yttrium(III) nitride (P63/mmc, #194), at 600 K | r2SCAN | lattice thermal conductivity (k_L) 20 W/(m K) | k_L (no isotope scattering) 20 W/(m K) | κ_ph with boundary scattering for 100 nm grains 12 W/(m K) | thermal diffusivity α (lattice only) 8.9 mm²/s | constant-volume volumetric heat capacity ρc_v 2.29 MJ/(m³ K) | heat-capacity-weighted phonon–phonon linewidth in per cent of frequency 3.1
Al1 Cu1 Ge1 S4 (I-4, #82), at 300 K | r2SCAN | lattice thermal conductivity along the a axis 9.1 W/(m K) | lattice thermal conductivity κ_l in the b direction 9.1 W/(m K) | c-axis lattice thermal conductivity 9.5 W/(m K)
Ge1 Ni1 O6 Pt1 (P-31c, #163), at 300 K | r2SCAN+U (remark: metallic, and in good metals electrons carry most of the heat; the lattice part leaves out scattering by electrons, so may be too high) | lattice thermal conductivity along the a axis 15 W/(m K) | lattice thermal conductivity κ_l in the b direction 15 W/(m K) | c-axis lattice thermal conductivity 8.3 W/(m K)
Al3 N4 Y1 (Cm, #8), at 300 K | r2SCAN | lattice thermal conductivity along the a axis 23 W/(m K) | lattice thermal conductivity κ_l in the b direction 43 W/(m K) | c-axis lattice thermal conductivity 20 W/(m K)
Cd1 N2 Si1 (I-42d, #122), at 600 K | r2SCAN | lattice thermal conductivity (k_L) 11 W/(m K) | k_L (no isotope scattering) 11 W/(m K) | κ_ph with boundary scattering for 100 nm grains 5.5 W/(m K) | thermal diffusivity α (lattice only) 3.5 mm²/s | constant-volume volumetric heat capacity ρc_v 3.09 MJ/(m³ K) | heat-capacity-weighted phonon–phonon linewidth in per cent of frequency 1.8
Ca1 Ga1 Li1 N2 (P21/c, #14), at 600 K | r2SCAN | lattice thermal conductivity along the a axis 3.7 W/(m K) | lattice thermal conductivity κ_l in the b direction 3.5 W/(m K) | c-axis lattice thermal conductivity 4.5 W/(m K)
Ga1 Lu1 O3 (P63cm, #185), at 300 K | r2SCAN | lattice thermal conductivity (k_L) 15 W/(m K) | k_L (no isotope scattering) 15 W/(m K) | κ_ph with boundary scattering for 100 nm grains 6.7 W/(m K) | thermal diffusivity α (lattice only) 5.6 mm²/s | constant-volume volumetric heat capacity ρc_v 2.73 MJ/(m³ K) | heat-capacity-weighted phonon–phonon linewidth in per cent of frequency 1.9
AgPS2 (R-3), at 300 K | r2SCAN | lattice thermal conductivity (k_L) 0.85 W/(m K) | k_L (no isotope scattering) 0.85 W/(m K) | κ_ph with boundary scattering for 100 nm grains 0.59 W/(m K) | thermal diffusivity α (lattice only) 0.49 mm²/s | constant-volume volumetric heat capacity ρc_v 1.74 MJ/(m³ K) | heat-capacity-weighted phonon–phonon linewidth in per cent of frequency 5.9
Sc(TeO3)F (Pnna), at 300 K | r2SCAN | lattice thermal conductivity (k_L) 2.4 W/(m K) | k_L (no isotope scattering) 2.4 W/(m K) | κ_ph with boundary scattering for 100 nm grains 2.1 W/(m K) | thermal diffusivity α (lattice only) 1.1 mm²/s | constant-volume volumetric heat capacity ρc_v 2.21 MJ/(m³ K) | heat-capacity-weighted phonon–phonon linewidth in per cent of frequency 2.9
lithium indium pyrophosphate (P21, #4), at 300 K | r2SCAN | lattice thermal conductivity (k_L) 2.8 W/(m K) | k_L (no isotope scattering) 2.8 W/(m K) | κ_ph with boundary scattering for 100 nm grains 1.9 W/(m K) | thermal diffusivity α (lattice only) 1.3 mm²/s | constant-volume volumetric heat capacity ρc_v 2.13 MJ/(m³ K) | heat-capacity-weighted phonon–phonon linewidth in per cent of frequency 2.7
SnP2O7 (P-1), at 600 K | r2SCAN | lattice thermal conductivity (k_L) 1.9 W/(m K) | k_L (no isotope scattering) 1.9 W/(m K) | κ_ph with boundary scattering for 100 nm grains 1.8 W/(m K) | thermal diffusivity α (lattice only) 0.75 mm²/s | constant-volume volumetric heat capacity ρc_v 2.59 MJ/(m³ K) | heat-capacity-weighted phonon–phonon linewidth in per cent of frequency 5.6
gallium(III) fluoride (Cmcm, #63), at 600 K | r2SCAN | lattice thermal conductivity along the a axis 2.9 W/(m K) | lattice thermal conductivity κ_l in the b direction 2.6 W/(m K) | c-axis lattice thermal conductivity 3.5 W/(m K)
beta-Y2NCl3 (C2/m, #12), at 600 K | r2SCAN | lattice thermal conductivity along the a axis 0.69 W/(m K) | lattice thermal conductivity κ_l in the b direction 3.6 W/(m K) | c-axis lattice thermal conductivity 1.2 W/(m K)
Cr2 F8 W1 (P-1, #2), at 300 K | r2SCAN+U | lattice thermal conductivity (k_L) 2.8 W/(m K) | k_L (no isotope scattering) 2.8 W/(m K) | κ_ph with boundary scattering for 100 nm grains 2.4 W/(m K) | thermal diffusivity α (lattice only) 1.0 mm²/s | constant-volume volumetric heat capacity ρc_v 2.70 MJ/(m³ K) | heat-capacity-weighted phonon–phonon linewidth in per cent of frequency 5.2
MnRh2O4 (Fd-3m), at 600 K | r2SCAN+U | lattice thermal conductivity (k_L) 19 W/(m K) | k_L (no isotope scattering) 19 W/(m K) | κ_ph with boundary scattering for 100 nm grains 11 W/(m K) | thermal diffusivity α (lattice only) 5.7 mm²/s | constant-volume volumetric heat capacity ρc_v 3.33 MJ/(m³ K) | heat-capacity-weighted phonon–phonon linewidth in per cent of frequency 0.83
Ba4 Mn3 O12 Sc1 (R-3m, #166), at 600 K | r2SCAN+U | lattice thermal conductivity along the a axis 2.0 W/(m K) | lattice thermal conductivity κ_l in the b direction 2.0 W/(m K) | c-axis lattice thermal conductivity 2.5 W/(m K)
O2 Rb1 Sc1 (P63/mmc, #194), at 300 K | r2SCAN | lattice thermal conductivity (k_L) 9.0 W/(m K) | k_L (no isotope scattering) 9.0 W/(m K) | κ_ph with boundary scattering for 100 nm grains 6.4 W/(m K) | thermal diffusivity α (lattice only) 3.8 mm²/s | constant-volume volumetric heat capacity ρc_v 2.38 MJ/(m³ K) | heat-capacity-weighted phonon–phonon linewidth in per cent of frequency 2.4
BaCaZnSb2 (Cmc21), at 300 K | r2SCAN+rVV10 | lattice thermal conductivity (k_L) 1.9 W/(m K) | k_L (no isotope scattering) 2.0 W/(m K) | κ_ph with boundary scattering for 100 nm grains 1.5 W/(m K) | thermal diffusivity α (lattice only) 1.5 mm²/s | constant-volume volumetric heat capacity ρc_v 1.29 MJ/(m³ K) | heat-capacity-weighted phonon–phonon linewidth in per cent of frequency 1.6
EuMoO4 (I41/a), at 300 K | r2SCAN | lattice thermal conductivity along the a axis 3.4 W/(m K) | lattice thermal conductivity κ_l in the b direction 3.4 W/(m K) | c-axis lattice thermal conductivity 3.1 W/(m K)
O1-nickel(IV) oxide (P-3m1, #164), at 600 K | r2SCAN+U+rVV10 | lattice thermal conductivity (k_L) 120 W/(m K) | k_L (no isotope scattering) 130 W/(m K) | κ_ph with boundary scattering for 100 nm grains 66 W/(m K) | thermal diffusivity α (lattice only) 31 mm²/s | constant-volume volumetric heat capacity ρc_v 3.81 MJ/(m³ K) | heat-capacity-weighted phonon–phonon linewidth in per cent of frequency 0.47
stillwellite-type PrGeBO5 (P31, #144), at 600 K | r2SCAN | lattice thermal conductivity along the a axis 1.8 W/(m K) | lattice thermal conductivity κ_l in the b direction 1.8 W/(m K) | c-axis lattice thermal conductivity 3.3 W/(m K)
tantalum(III) nitride (I41md, #109), at 300 K | r2SCAN | lattice thermal conductivity (k_L) 560 W/(m K) | k_L (no isotope scattering) 560 W/(m K) | κ_ph with boundary scattering for 100 nm grains 75 W/(m K) | thermal diffusivity α (lattice only) 190 mm²/s | constant-volume volumetric heat capacity ρc_v 2.88 MJ/(m³ K) | heat-capacity-weighted phonon–phonon linewidth in per cent of frequency 0.052 [measured: TaN (ε, hexagonal B35): thermal conductivity 9.54 W/(m K)]
Ga1 In1 Mn1 S4 (R3m, #160), at 600 K | r2SCAN+rVV10 (remark: metallic, and in good metals electrons carry most of the heat; the lattice part leaves out scattering by electrons, so may be too high) | lattice thermal conductivity along the a axis 2.8 W/(m K) | lattice thermal conductivity κ_l in the b direction 2.8 W/(m K) | c-axis lattice thermal conductivity 0.76 W/(m K)
β-pentalithium aluminate, at 600 K | r2SCAN | lattice thermal conductivity along the a axis 5.0 W/(m K) | lattice thermal conductivity κ_l in the b direction 4.1 W/(m K) | c-axis lattice thermal conductivity 4.5 W/(m K)